PBEsol, quasi-harmonic to first order, at constant pressure, with the electrons' part, if any gives Sc7Ge2Te2 (Imm2) a heat capacity at constant pressure at 300 K by PBEsol of 272 J/(mol K).

DFT (r2SCAN) gives Pd8CuGe2 (Immm) an energy above hull of 27 meV/atom, a cohesive energy of 4.36 eV/atom, a states at Fermi level of 0.39 per eV per atom, an unenhanced Sommerfeld coefficient of 10.2 mJ/(mol K²) and a density of 10.8 g/cm³.

DFT (r2SCAN) predicts that Nb5VMo4 (P4/mmm) has an energy above hull of 26 meV/atom, a cohesive energy of 6.03 eV/atom, a states at Fermi level of 0.76 per eV per atom, an unenhanced Sommerfeld coefficient of 17.9 mJ/(mol K²) and a density of 9.01 g/cm³.

DFT (r2SCAN) gives Ti3Ta3Pt2 (R32) an energy above hull of 0.0 meV/atom, a cohesive energy of 6.78 eV/atom, a states at Fermi level of 0.50 per eV per atom, an unenhanced Sommerfeld coefficient of 9.36 mJ/(mol K²), a density of 13.59 g/cm³ and a formation energy with spin-orbit coupling of -0.637 eV/atom.

DFT (r2SCAN) predicts that ZnH2Se2O8 (P21/c) has an isochoric heat capacity (50 K) of 47 J/(mol K), an isochoric heat capacity (100 K) of 100 J/(mol K), an isochoric heat capacity (200 K) of 169 J/(mol K), an isochoric heat capacity (298 K) of 211 J/(mol K), an isochoric heat capacity (600 K) of 270 J/(mol K) and an isochoric heat capacity (1000 K) of 296 J/(mol K).

PBEsol+DMFT gives CuPtPd4Au2 (I4/mmm) an electronic heat capacity coefficient γ of 17.760 mJ/(mol K²).

DFT (r2SCAN) predicts that Y3Pt2AuZn3 (P-62m) has an energy above hull of 7 meV/atom, a cohesive energy of 4.44 eV/atom, a states at Fermi level of 0.65 per eV per atom, an unenhanced Sommerfeld coefficient of 13.77 mJ/(mol K²), a density of 9.79 g/cm³ and a formation energy with spin-orbit coupling of -0.933 eV/atom.

DFT (r2SCAN) predicts that SrPd2Sn (Pnma) has an energy above hull of 0.0 meV/atom, a cohesive energy of 4.06 eV/atom, a states at Fermi level of 0.44 per eV per atom, an unenhanced Sommerfeld coefficient of 4.12 mJ/(mol K²), a density of 7.66 g/cm³ and a formation energy with spin-orbit coupling of -0.740 eV/atom.

DFT (PBEsol) predicts that HfTi2N (Cmmm) has a lowest optical phonon at the zone centre (negative if imaginary) of 152.0 cm⁻¹, a mean linear thermal expansion coefficient at 300 K of 5.807 10⁻⁶/K, a mean Grüneisen parameter at 300 K of 1.138, a heat capacity at constant pressure at 300 K of 83.88 J/(mol K) and an entropy at 298.15 K of 92.84 J/(mol K).

DFT (r2SCAN) gives Sc2Ni6C (P4/mmm) an energy above hull of 36 meV/atom, a cohesive energy of 5.17 eV/atom, a states at Fermi level of 0.64 per eV per atom, an unenhanced Sommerfeld coefficient of 13.50 mJ/(mol K²) and a density of 7.12 g/cm³.

DFT (r2SCAN) gives Zr4CoRh3 (Pm) an energy above hull of 42 meV/atom, a cohesive energy of 6.17 eV/atom, a states at Fermi level of 0.49 per eV per atom, an unenhanced Sommerfeld coefficient of 9.28 mJ/(mol K²) and a density of 8.61 g/cm³.

DFT (r2SCAN) predicts that CrFeB (P-62m) has an energy above hull of 135 meV/atom, a cohesive energy of 4.93 eV/atom, a states at Fermi level of 0.50 per eV per atom, an unenhanced Sommerfeld coefficient of 3.51 mJ/(mol K²) and a density of 7.21 g/cm³.

DFT (r2SCAN) predicts that BaCu2CoSe4 (Ama2) has an energy above hull of 69 meV/atom, a cohesive energy of 3.83 eV/atom, a states at Fermi level of 0.61 per eV per atom, an unenhanced Sommerfeld coefficient of 11.44 mJ/(mol K²) and a density of 5.41 g/cm³.

a learned potential, harmonic, at constant volume, without any electrons' part, on a structure that the potential relaxed and DFT didn't predicts that Ba3Ti3O8 (P4/mmm) has a harmonic heat capacity at 298 K by a learned potential of 287 J/(mol K).

DFT (r2SCAN) gives Ca3Cu2Sn3 (C2/m) an energy above hull of 94 meV/atom, a cohesive energy of 3.45 eV/atom, a states at Fermi level of 0.32 per eV per atom, an unenhanced Sommerfeld coefficient of 5.92 mJ/(mol K²), a density of 5.17 g/cm³ and a formation energy with spin-orbit coupling of -0.470 eV/atom.

DFT (r2SCAN) gives TaV14W (Cmmm) an energy above hull of 49 meV/atom, a cohesive energy of 5.08 eV/atom, a states at Fermi level of 1.26 per eV per atom, an unenhanced Sommerfeld coefficient of 47.5 mJ/(mol K²), a density of 8.07 g/cm³ and a formation energy with spin-orbit coupling of 0.000 eV/atom.

PBEsol+DMFT gives Co3Ni (P63/mmc) (-1.6% uniaxial strain along [1-100]) an electronic heat capacity coefficient γ of 81.92 mJ/(mol K²).

In experiments on NbSe2 (P63/mmc), the Sommerfeld coefficient is 20.49 mJ/(mol K²) and the band gap is 0 eV (2H, a metal, no gap). r2SCAN+DMFT on the frontier bands at 600 K, paramagnetic gives 2H-niobium diselenide (P63/mmc) a mass enhancement by DMFT on the frontier bands of 1.1, an electronic heat capacity coefficient γ by DMFT on the frontier bands, per formula unit of 7.3 mJ/(mol K²), a paramagnet's gap by DMFT on the frontier bands of 0.0 eV and a paramagnet's lasting local moment along one axis by DMFT on the frontier bands of 0.3 μB.

DFT (r2SCAN) gives Sc4Ga5Si2 (P2/m) an energy above hull of 70 meV/atom, a cohesive energy of 4.21 eV/atom, a states at Fermi level of 0.45 per eV per atom, an unenhanced Sommerfeld coefficient of 11.7 mJ/(mol K²) and a density of 4.85 g/cm³.

DFT (r2SCAN) gives ilmenite-type lithium metaarsenate (LiAsO3) a vibrational entropy (50 K) of 2.5 J/(mol K), a vibrational entropy (100 K) of 11.0 J/(mol K), a vibrational entropy (200 K) of 39.0 J/(mol K), a vibrational entropy (298 K) of 68.5 J/(mol K), a vibrational entropy (600 K) of 139.0 J/(mol K) and a vibrational entropy (1000 K) of 198.5 J/(mol K).

DFT (r2SCAN) gives CaRuIrGa2 (P4/nmm) an energy above hull of 83 meV/atom, a cohesive energy of 4.71 eV/atom, a states at Fermi level of 0.45 per eV per atom, an unenhanced Sommerfeld coefficient of 5.25 mJ/(mol K²), a density of 8.69 g/cm³ and a formation energy with spin-orbit coupling of -0.460 eV/atom.

DFT (r2SCAN) gives HfNbIr6 (P4/mmm) an energy above hull of 0.0 meV/atom, a cohesive energy of 7.72 eV/atom, a states at Fermi level of 0.45 per eV per atom, an unenhanced Sommerfeld coefficient of 8.48 mJ/(mol K²), a density of 19.64 g/cm³ and a formation energy with spin-orbit coupling of -0.772 eV/atom.

r2SCAN+rVV10, quasi-harmonic to first order, at constant pressure, with the electrons' part, if any gives CaBiO2Cl (I4mm) a heat capacity at constant pressure at 300 K by r2SCAN of 109.5 J/(mol K).

PBEsol+DMFT predicts that TiNb2Mn3 (P4/mmm) (ε = +3.6% along [001], all other strain components zero) has an electronic heat capacity coefficient γ of 20.142 mJ/(mol K²).